Calculated properties

| Formula | Symmetry | Theory | Unit cell volume (hexagonal axes, Z = 3) [Å³] |
|---|---|---|---|
| rhombohedral KNCO | R3m | PBE0 | 244.2 |